Computed values

According to PET-OMat-S (machine-learned potential), tetragonal GaCu2Co (space group P4mm) has a cell volume of 48.37 Å³, a number of atoms in the cell of 4 and a volume per atom of 12.09 Å³.
According to rVV10, cubic Al2Mg3Si3O12 (space group Ia-3d) has a cell volume of 1552 Å³ and a number of atoms in the cell of 160.
At the r²SCAN+D4 level, NiAs-type ZrTe (space group P63/mmc) shows a cell volume (4 atoms) of 95.68 Å³ and a volume per atom of 23.92 Å³.
At the DFT-r2SCAN level, ZrTiGeSi3 (space group C2) shows a cell volume of 189.3 Å³ and a number of formula units Z of 2.
According to revPBE+D3, AlSb (space group F-43m) has a cell volume of 229.0 Å³ and a number of atoms in the cell of 8.
At the DFT-HSE06 level, tetragonal ZnSc2Mg (space group P4mm) shows a cell volume (4 atoms) of 85.66 Å³.
At the DFT (LDA) level, trigonal Mn2HgCd3Te6 (space group P3m1) (remark: not the ground state) shows a cell volume (12 atoms) of 383.2 Å³.
According to r²SCAN+rVV10, LaMnInSe3 (space group Cmcm) has a cell volume (Z = 4) of 692.6 Å³ and a volume per atom of 28.86 Å³.
At the DFT-r2SCAN level, cubic Y4PoTe3 (space group Pm-3m) shows a cell volume (8 atoms) of 239.4 Å³.
At the DFT-r2SCAN level, orthorhombic Co5Fe2Hf2 (space group Fmmm) shows a cell volume of 472.0 Å³, a number of atoms in the cell of 36 and a volume per atom of 13.11 Å³.
At the DFT-PBE level, monoclinic LuRbBr4 (space group P2/c) shows a cell volume of 493.7 Å³ and a number of atoms in the cell of 12.
According to SOGGA, tetragonal In4C2SSe (space group I-4) has a cell volume of 333.9 Å³ and a number of formula units Z of 2.